AgAu(CN)4 [P2/c] was studied in r2SCAN shifted to the HSE06 gap, where its n_∞ equals 1.74, its electronic contribution to the dielectric constant equals 3.03, its n(589 nm) equals 1.78, its long-wavelength refractive-index anisotropy equals 0.198, its birefringence at 589 nm equals 0.213 and its Abbe number V_d equals 24.
Within DFT-r2SCAN, LiRuPdIn [F-43m] is found to have a N(E) within ~0.2 eV of E_F of 0.742 states/eV per atom and a mean Fermi velocity ⟨v_F⟩ of 4.496 10⁵ m/s.
CuCe2CsS4 [Cmcm] was studied in r2SCAN+rVV10, where its saturation magnetic polarisation J_s equals 0.056 T.
GaLaGe2O7 [P21/c] was studied in r2SCAN shifted to the HSE06 gap, where its threshold energy for direct absorption of 1 per micrometer equals 5.29 eV, its theoretical absorption edge offset above E_g equals 0.35 eV, its threshold energy for direct absorption of 10 per micrometer equals 6.09 eV, its absorption coefficient at 589 nm from direct transitions equals 0.00 per μm and its photovoltaic efficiency limit of a 0.5 μm film from direct optical transitions equals 0.0 %.